We ran r²SCAN on orthorhombic Pd2O3 (palladium(III) oxide) (Cmmm) and found that its total spin moment is 0.14 μB per formula unit. When cubic Tl4TiS4 (thallium titanium sulfide) (P-43m) is calculated with r2SCAN+rVV10, the net magnetic moment is 0.00 μB per formula unit. We ran r²SCAN on orthorhombic AlNbO4 (aluminum niobate) (Pbcn) and found that its net magnetic moment is 0.00 μB per formula unit. We ran r²SCAN on orthorhombic Ca3Zr2O7 (calcium zirconium oxide) (Cmcm) and found that its net magnetic moment is 0.00 μB/formula unit. We ran r2SCAN+rVV10 on cubic Cl6TeTl2 (Fd-3m) and found that its total magnetic moment is 0.00 μB/formula unit. When trigonal Sr4Mn3O9 (strontium manganese oxide) (P321) is calculated with r2SCAN+U, the magnetic moment per formula unit is 0.00 μB. We ran r2SCAN+rVV10 on monoclinic CsGaTe2 (cesium gallium telluride) (C2/m) and found that its net moment per formula unit is 0.00 μB. When orthorhombic intermetallic BaPd2Ga (Pnma) is calculated with r2SCAN+rVV10, the net moment is 0.00 μB/formula unit.